{"formula": "tetragonal MgAg7", "sg": "P4/mmm, tetragonal", "xc": "r2SCAN", "volume of the unit cell (Z = 1) [Å³]": 139.7}
{"formula": "SiS2", "sg": "Cc", "xc": "PET-OMAD-S (machine-learned potential)", "volume of the unit cell [Å³]": 550.4, "number of atoms in the cell": 24}
{"formula": "tetragonal ZrMnSbN", "sg": "P4/nmm, tetragonal", "xc": "r²SCAN+rVV10", "volume of the unit cell (8 atoms) [Å³]": 144.4, "volume per atom [Å³]": 18.05}
{"formula": "WCoPt", "sg": "Imm2", "xc": "PBEsol", "volume of the unit cell (Z = 2) [Å³]": 80.90}